In the lab, SrSi2O2N2 (P1) shows a band gap of 5.88 eV. Calculations on SrSi2O2N2 [Cmc21] with HSE06 yield a calculated smallest direct band-gap energy E$_g$,dir of 5.43 eV.
In experiments on WO2I2 (monoclinic), the density is 6.39 g/cm³ (298 K). Calculations on WO$_2$I$_2$ (tungsten dioxydiiodide) [Imm2] with HSE06+D3 yield a calculated smallest direct band-gap energy E$_g$,dir of 0.87 eV and a ρ$_{calc}$ of 6.43 g/cc.
Calculations on ZnFeInO$_4$ [R3m] with r²SCAN+U yield a calculated smallest direct band-gap energy E$_g$,dir of 1.94 eV.
With r²SCAN+U, we obtain for hexagonal cobalt(II) oxide a calculated smallest direct band-gap energy E$_g$,dir of 1.33 eV.
Calculations on β-zirconium nitride bromide with r²SCAN+rVV10 yield a calculated smallest direct band-gap energy E$_g$,dir of 2.33 eV.
With HSE06, we obtain for Li2ZnBO2(BO3) [Cmc21] a calculated smallest direct band-gap energy E$_g$,dir of 5.34 eV.
Calculations on NaLaMg$_7$As$_6$ [R3] with HSE06 yield a calculated smallest direct band-gap energy E$_g$,dir of 2.04 eV.
With HSE06, we obtain for Mg3Br4Cl2 [Imma] a calculated smallest direct band-gap energy E$_g$,dir of 5.82 eV.
With HSE06, we obtain for Cs$_2$PbClF$_3$ [I4mm] a calculated smallest direct band-gap energy E$_g$,dir of 4.50 eV.
Calculations on RbZrSF$_3$ [Pmma] with HSE06 yield a calculated smallest direct band-gap energy E$_g$,dir of 3.04 eV.
Calculations on CsAsF$_4$ (cesium tetrafluoroarsenate(III)) [Cc] with r²SCAN yield a calculated smallest direct band-gap energy E$_g$,dir of 4.94 eV.
With HSE06, we obtain for Cs$_2$CdTiSe$_4$ [Imm2] a calculated smallest direct band-gap energy E$_g$,dir of 2.98 eV.